Calculated properties

| compound | symmetry | case | theory | remark | result |
|---|---|---|---|---|---|
| wurtzite ZnTe | - | at 300 K | r2SCAN+rVV10 | - | ω at 50% κ_ph accumulation 33 cm^-1; ω at 90% κ_ph accumulation 82 cm^-1 |
| β-(Al0.625Ga0.375)2O3/β-AlGaO3 heterostructure, strained to β-(Al0.625Ga0.375)2O3 (010) | - | - | a dielectric-dependent hybrid + SOC | this method failed a lab check: barrier for holes | valence band offset ΔE_v (positive if lower in the second layer) -0.071 eV |
| Pt7Co | I4/mmm | on the lattice of Rh7Co | PBEsol+DMFT | - | largest lasting magnetic moment of any d shell in the paramagnetic regime 1.628 μB; instantaneous d-shell moment (maximum over sites) 1.882 μB; quasiparticle mass enhancement 2.354 |
| Ag2In2SeS3(001) slab | C2 | terminated by S over In, from the bulk band edges | hybrid DFT (HSE06) | - | E_vac − E_VBM 6.4 eV |
| LaIr4In2Ge4 | I-42m | - | DFT (r2SCAN) | - | avg. Im ε_inter for λ from 800 to 2500 nm 6.1 |
| bilayer with BN on top of ZrSSe | - | - | r2SCAN+rVV10 | - | interlayer adhesion energy 15.0 meV/Å^2; interlayer spacing 3.43 angstrom; interlayer dipole step -0.178 eV |
| AgSb2O6 | C2/m | - | DFT (r2SCAN) | elastically unstable | C44 5.4 GPa; C55 47.5 GPa; C66 43.8 GPa; C15 31.6 GPa; C25 1.7 GPa; C35 20.4 GPa |
| MgGa2SiN4 | Pmn21 | temperature: 300, mass of: Ga, mass: 26.2 | Boltzmann equation in PET-MAD, on a structure that the potential relaxed and DFT didn't, with Ga's mass set to 26.2 | - | average κ_L at 300 K (MLIP, BTE, one element's mass modified) 96.81 W/(m·K); phonon thermal conductivity κ_ph in the best heat-conducting direction at 300 K with the mass of one atomic species altered (Boltzmann transport, machine learning interatomic potential) 97.25 W/(m·K); lowest directional κ_L at 300 K from the phonon Boltzmann transport equation using a machine-learning interatomic potential, with one element's mass modified 96.53 W/(m·K); κ_L,max/κ_L,min at 300 K with the mass of one element altered (MLIP, BTE) 1.01; directionally averaged lattice thermal conductivity of the isotopically pure crystal at 300 K from the Boltzmann transport equation using a machine-learned interatomic potential, with a modified mass for one element 101.57 W/(m·K); mean relative phonon linewidth at 300 K (BTE, machine-learning potential, one element's mass changed) 0.33 % |